Computed values

- Ba2TbReO6 (Fm-3m): r2SCAN meta-GGA bulk modulus 156 GPa
- Zn2AgHf (Fm-3m), on the lattice of LaAgZn2: HSE12 bulk modulus 25 GPa
- AlGa5Mn6 (Cmmm): r2SCAN meta-GGA bulk modulus 101 GPa
- C7H16NPSi (P21/m): r2SCAN+rVV10 bulk modulus 8 GPa
- CdGaAlSe3Te (P1): PET-MAD-S 1.6 (machine-learned potential) bulk modulus 35 GPa
- InZnON (Pca21): r2SCAN meta-GGA bulk modulus 137 GPa
- InCs3O3 (P21/c): r2SCAN+rVV10 bulk modulus 36 GPa
- Ti4Sc5N7 (Cm): r2SCAN meta-GGA bulk modulus 197 GPa
- Ag2WSe4 (I-42m): r2SCAN+rVV10 bulk modulus 24 GPa
- Cr3SiB4 (Pmmm): r2SCAN meta-GGA bulk modulus 273 GPa
- Mo16Ti4AlSe12S20 (P-43m): r2SCAN meta-GGA bulk modulus 86 GPa
- BaNb2O11P2 (R-3c): r2SCAN meta-GGA bulk modulus 47 GPa